Calculated properties

* YRh<sub>3</sub>Si<sub>2</sub> in No. 74: r2SCAN meta-GGA perceptual lightness L* 78, CIELAB a* -3, CIE 1976 b* coordinate 9, CIELAB chroma C* 10
* TcP<sub>2</sub>O<sub>7</sub> in No. 4: r2SCAN shifted to the HSE06 gap direct absorption edge (α = 1 μm⁻¹) 3.74 eV, calculated excess of the optical onset over the energy gap 0.14 eV, direct absorption edge (α = 10 μm⁻¹) 3.94 eV, linear absorption coefficient (direct transitions, 589 nm) 0.00 per μm, η<sub>max</sub> of an ideal 0.5 μm thick solar cell (direct transitions only) 0.5 %
* 9R-BaRuO<sub>3</sub>, neutral Ba vacancy (VBa), Ba-rich chemical potential, lattice site 6c, frac. coords. [0, 0, 0.22]: r2SCAN meta-GGA energy of formation with atoms fixed at their unrelaxed positions 7.15 eV, Δμ<sub>tot</sub> -1 μ_B
* Y<sub>4</sub>SnPSe<sub>2</sub> in No. 10: r2SCAN+rVV10 average net Bader charge per Y atom 1.75 e, average net Bader charge per Sn atom -1.94 e, average net Bader charge per P atom -2.00 e, average net Bader charge per Se atom -1.52 e
* La<sub>2</sub>Rh<sub>3</sub>InGe<sub>4</sub> in No. 115: r2SCAN meta-GGA real permittivity ε′ at 633 nm 1.2, optical dielectric constant (imaginary part, 633 nm) 12
* RbAgHfF<sub>6</sub> in No. 163: HSE06 hybrid DFT calculated smallest direct gap 5.37 eV, calculated band-gap energy (incl. SOC) 5.27 eV, calculated smallest direct gap including spin–orbit coupling (SOC) 5.27 eV
* Rh<sub>4</sub>Cu<sub>3</sub>Sb in No. 139: r2SCAN meta-GGA elastic modulus c<sub>11</sub> 337 GPa, elastic modulus c<sub>12</sub> 93.2 GPa, elastic modulus c<sub>13</sub> 186 GPa, elastic modulus c<sub>33</sub> 257 GPa, elastic modulus c<sub>44</sub> 106 GPa, elastic modulus c<sub>66</sub> 15.1 GPa
* C12H14Cl2N2O8 in P-1: HSE06 hybrid DFT calculated smallest direct gap 4.74 eV, calculated band-gap energy (incl. SOC) 4.73 eV
* Rb2V3O8 in P4bm: r2SCAN+U shifted to the HSE06 gap real part of the refractive index at 589 nm with the electric field perpendicular to c 1.94, c-axis refractive index at 589 nm 1.93
* UTlH2Br8 in P-1: r2SCAN+rVV10 elastic modulus c<sub>24</sub> -0.8 GPa, elastic modulus c<sub>25</sub> 1.1 GPa, elastic modulus c<sub>26</sub> -4.2 GPa, elastic modulus c<sub>34</sub> -2.6 GPa, elastic modulus c<sub>35</sub> -2.8 GPa, elastic modulus c<sub>36</sub> 0.0 GPa
* Rb<sub>3</sub>TlTe<sub>2</sub>O<sub>8</sub> in No. 164: r2SCAN meta-GGA convex hull distance ΔE<sub>hull</sub> 36 meV atom⁻¹, atomization energy per atom 3.61 eV atom⁻¹, crystallographic density D<sub>x</sub> 4.79 g/cm^3, formation energy per atom including spin-orbit coupling -1.332 eV atom⁻¹
* Ba<sub>2</sub>CaWO<sub>6</sub> in No. 87: r2SCAN meta-GGA crystallographic density D<sub>x</sub> 6.66 g/cm^3
* FeAlH6 in R-3: PET-OMat-S (machine-learned potential) lowest zone-center optical phonon frequency (negative if imaginary) 131.5 cm-1
* AgBiVO<sub>5</sub> in No. 15: r2SCAN meta-GGA heat of formation -1.54 eV atom⁻¹
* Sc<sub>3</sub>Ni<sub>2</sub>Zn<sub>4</sub> in No. 12: r2SCAN meta-GGA free-carrier plasma energy without interband screening 3.61 eV, minimum Drude plasma frequency over polarization directions 2.40 eV, lowest volume plasmon energy E<sub>p</sub> 13.68 eV, plasmonic quality factor −ε<sub>1</sub>/ε<sub>2</sub> at 633 nm 0.42, solar absorptance of an opaque sample 37 %, visible light transmission (VLT) through a 10 nm film 30 %
* SrCo<sub>3</sub>(P<sub>2</sub>O<sub>7</sub>)<sub>2</sub> in No. 14, T/K = 300: r2SCAN+U lattice thermal conductivity along the a axis 2.9 W/m-K, b-axis lattice thermal conductivity 2.7 W/m-K, κ<sub>ph</sub> ∥ c 3.1 W/m-K
* SrRuIrSi2 in I-4m2: r2SCAN meta-GGA shear modulus 79.2 GPa, Young's modulus E 187 GPa, Poisson's ratio ν 0.18, crystallographic density D<sub>x</sub> 8.03 g/cm^3, K 87.2 GPa, A^U 0.89
* Ba(SCN)Cl in No. 11: r2SCAN meta-GGA high-frequency dielectric constant 3.22, ionic permittivity 3.87, optical index n 1.79, birefringence Δn 0.301, normal-incidence reflectance below the band gap 0.081, electronic polarisability 12.0 Å³ per formula unit
* BaAl<sub>2</sub>Te<sub>4</sub> in No. 125, native Te interstitial (Te<sub>i</sub>), in the growth environment that most promotes this defect: r2SCAN+rVV10 with HSE06 band edges formation energy with the Fermi level at midgap 1.26 eV
* BaSr<sub>11</sub>Al<sub>4</sub>O<sub>16</sub>F<sub>4</sub> in No. 89: r2SCAN meta-GGA maximum thickness-shear electromechanical coupling coefficient k² 0.0 %, largest thin-film piezoelectric coefficient e<sub>31</sub>,f 0.04 C/m², maximum energy harvesting figure of merit 0.01 GPa
* BaLa<sub>3</sub>Te<sub>4</sub> in No. 166: r2SCAN+rVV10 shear modulus 24 GPa, Young's modulus E 62 GPa
* Ba<sub>2</sub>Hf<sub>3</sub>O<sub>8</sub>(110) slab in No. 12, terminated by O over O and Ba, from the bulk band edges: r2SCAN meta-GGA surface ionization energy 5.49 eV
* LaPdSb in No. 216: HSE06 hybrid DFT lowest zone-center optical phonon frequency (negative if imaginary) 110.8 cm-1
* In<sub>4</sub>SiO<sub>8</sub> in No. 12: MACE-MPA-0 (machine-learned potential) (remark: without LO-TO splitting) maximum zone-center phonon frequency (no LO-TO splitting) 847 cm-1